At the HSE06 level, Ti2NiAs (#11) shows a density of electronic states g(E) within roughly 0.2 eV on either side of the Fermi level of 0.487 states/eV per atom.

At the PBEsol level, Co3PtCu (#160) (P = 10 GPa) shows a density of electronic states g(E) within roughly 0.2 eV on either side of the Fermi level of 0.916 states/eV per atom, a spin polarization near the Fermi level of -65.31 % and a maximum site-projected spin moment of 1.706 μB.

According to TM, the (11-20) surface of SrCaPtAl (R3m) (12.9 Å film) has a density of electronic states g(E) within roughly 0.2 eV on either side of the Fermi level of 0.833 states/eV per atom.

At the SCAN+rVV10 level, YbPd2Pt (#123) (biaxial ε∥ = -1.6%, (001) plane) shows a density of electronic states g(E) within roughly 0.2 eV on either side of the Fermi level of 0.905 states/eV per atom, a mean Fermi speed of 3.721 10⁵ m/s, a ΔE vs. the undeformed cell of 5.546 meV atom⁻¹ and a mean in-plane normal stress in the tension-positive convention of -3.385 GPa.

According to HSE06, Sc2FeCo3 (#166) (biaxial ε∥ = -0.8%, (0001) plane) has a density of electronic states g(E) within roughly 0.2 eV on either side of the Fermi level of 0.338 states/eV per atom, a spin polarization near the Fermi level of -32.05 % and a maximum site-projected spin moment of 2.845 μB.

At the r²SCAN level, MnIr2Ge (#225) shows a density of electronic states g(E) within roughly 0.2 eV on either side of the Fermi level of 0.310 states/eV per atom, a mean Fermi speed of 4.984 10⁵ m/s, a spin polarization near the Fermi level of 95.76 % and a maximum site-projected spin moment of 3.854 μB.

At the PBEsol+SOC level, BaSi2 (P6/mmm) (+1% uniaxial strain along [11-20], other dimensions held) shows a density of electronic states g(E) within roughly 0.2 eV on either side of the Fermi level of 0.613 states/eV per atom and a mean Fermi speed of 5.553 10⁵ m/s.

According to GAM, TiV3C3 (R3m) (-3% biaxial strain in the (0001) plane) has a density of electronic states g(E) within roughly 0.2 eV on either side of the Fermi level of 0.563 states/eV per atom, a ΔE vs. the undeformed cell of 23.49 meV atom⁻¹ and a mean in-plane normal stress in the tension-positive convention of -12.98 GPa.

At the r²SCAN level, Ta5Hg (#123) shows a density of electronic states g(E) within roughly 0.2 eV on either side of the Fermi level of 0.973 states/eV per atom.

At the HSEsol level, Hf2TaB6 (#191) shows a density of electronic states g(E) within roughly 0.2 eV on either side of the Fermi level of 0.153 states/eV per atom.

At the LAK level, CrPb4 (#229) (remark: not the ground state) shows a density of electronic states g(E) within roughly 0.2 eV on either side of the Fermi level of 0.518 states/eV per atom, a spin polarization near the Fermi level of 48.71 % and a maximum site-projected spin moment of 3.676 μB.

At the LDA level, B19 MoPt (+2.4% shear, axes [010] and [001]) shows a density of electronic states g(E) within roughly 0.2 eV on either side of the Fermi level of 0.729 states/eV per atom, a mean Fermi speed of 3.806 10⁵ m/s, a ΔE vs. the undeformed cell of 3.831 meV atom⁻¹ and a shear stress τ of 3.483 GPa.

At the r2SCAN+rVV10 level, TiNi5 (#65) (uniaxial [001] strain of -3%) shows a density of electronic states g(E) within roughly 0.2 eV on either side of the Fermi level of 1.010 states/eV per atom, a ΔE vs. the undeformed cell of 4.841 meV atom⁻¹ and a uniaxial stress σ (positive in tension) of -4.629 GPa.

At the rVV10+SOC level, PuNTe (P4/nmm) shows a density of electronic states g(E) within roughly 0.2 eV on either side of the Fermi level of 1.629 states/eV per atom, a maximum site-projected spin moment of 3.692 μB and a maximum on-site orbital magnetic moment (absolute value) of 1.619 μB.

According to MVS, Co5Pd (#164) (P = 5 GPa) has a density of electronic states g(E) within roughly 0.2 eV on either side of the Fermi level of 0.967 states/eV per atom, a spin polarization near the Fermi level of -73.71 % and a maximum site-projected spin moment of 1.954 μB.

At the SCAN level, ZrRuRhGa (#216) (+1.12% shear, axes [110] and [001]) shows a density of electronic states g(E) within roughly 0.2 eV on either side of the Fermi level of 0.082 states/eV per atom.